Compound & Symmetry & System & Functional & Result \\
\hline
Sr$_2$AmP$_2$O$_8$ & R$\bar{3}$m & - & r2SCAN meta-GGA & CBM effective mass 0.44 m_e \\
ScSiO3 & P-31m & - & r2SCAN meta-GGA & shear elastic modulus 65 GPa; E 168 GPa \\
BaZrO$_3$(110)/CaZrO$_3$(001) stack & - & - & r²SCAN+rVV10 & work of separation 2.94 J/m²; shortest distance across the interface 2.09 Å; interface dipole barrier 0.501 eV \\
ScY$_3$O$_6$ & Cmc2$_1$ & at a temperature of 600 K & r2SCAN meta-GGA & lattice contribution to the thermal conductivity along a within one grain of size 100 nm 2.0 W m-1 K-1; b-axis κ$_{ph}$ within one 100 nm crystallite 1.9 W m-1 K-1; intragranular κ$_{lat}$ along the c axis (grain size 100 nm) 2.6 W m-1 K-1 \\
Pa2S5 & C2/c & - & r2SCAN meta-GGA & average atomic basin volume of protactinium from Bader analysis 18.1 Å³; average atomic basin volume of sulfur from Bader analysis 23.6 Å³ \\
Sc3ZrRh4 & R-3m & - & r2SCAN meta-GGA & color coordinate L* 70; a* value 7; b* 11; CIELAB chroma C* 13 \\
In$_2$YNaBr$_6$ & R3 & - & r²SCAN+rVV10 shifted to the HSE06 gap & refractive index for 589 nm light polarised normal to the c axis 2.09; refractive index n in the crystallographic c direction at λ = 589 nm 2.05 \\
CoBi$_6$O$_{12}$ & P$\bar{1}$ & - & r2SCAN meta-GGA & max. atomic moment 2.03 μ_B; μ$_{0M}$ 0.00 T; FM stabilisation energy against the most favourable competing order -4 meV per magnetic atom \\
ordered Ba$_{0.5}$Ca$_{0.5}$RuO$_4$ & R$\bar{3}$ & - & r2SCAN meta-GGA & C11 78.4 GPa; C12 40.0 GPa; C13 36.9 GPa; C33 54.8 GPa; C44 30.8 GPa; C14 11.6 GPa \\
RhSc$_2$FeCu$_2$O$_7$ & R3m & - & r²SCAN+U, by a search for non-collinear orders & net magnetisation with non-collinear spins allowed 0.00 μB per formula unit \\
InLaAs & P4/nmm & - & r²SCAN+rVV10 & average interband contribution to Im(ε) in the 800–2500 nm range 12 \\
C12H12EuNaO12 & C2221 & - & r²SCAN+rVV10 & Eu atomic magnetic moment μ(Eu) 5.95 μ_B \\